1. Mo7N13 (space group R3m): r2SCAN+rVV10 formation energy per atom -0.50 eV/atom
2. RbSc(SeO3)2 (space group P6_3mc): HSE06 hybrid DFT formation energy per atom -1.80 eV/atom
3. AgSbS (space group Pnma): r2SCAN+rVV10 formation energy per atom -0.10 eV/atom
4. indium (space group Fmmm): r2SCAN meta-GGA formation energy per atom 0.00 eV/atom
5. Ca2Pd3AgSn4 (space group P-4m2): r2SCAN meta-GGA formation energy per atom -0.59 eV/atom
6. SmCuAl (space group P-62m): GGA-PBEsol formation energy per atom -0.41 eV/atom
7. ZrAg2Zn3 (space group P4/mmm): r2SCAN meta-GGA formation energy per atom -0.14 eV/atom
8. Mg2ZnS3 (space group Cc): r2SCAN+rVV10 formation energy per atom -1.41 eV/atom
9. Ga2Al6N4Sb3As (space group Cm): GGA-PBEsol formation energy per atom -0.36 eV/atom
10. Ba5O(PO4)3 (space group P6_3/m): r2SCAN meta-GGA formation energy per atom -3.03 eV/atom
11. Cu7Se4 (space group R-3m): r2SCAN meta-GGA formation energy per atom -0.15 eV/atom
12. Ba12InGa5 (space group C2/m): r2SCAN meta-GGA formation energy per atom -0.32 eV/atom
13. Ge2SbTe4 (space group R-3m): rev-vdW-DF2 formation energy per atom -0.08 eV/atom
14. Dy2Zn(SO4)2(TeO3)2 (space group P-1): r2SCAN meta-GGA formation energy per atom -2.09 eV/atom
15. Rb2Sn3Cl8 (space group C2/m): r2SCAN+rVV10 formation energy per atom -1.51 eV/atom
16. Au3Sn2Sb2 (space group C2/m): r2SCAN+rVV10 formation energy per atom -0.04 eV/atom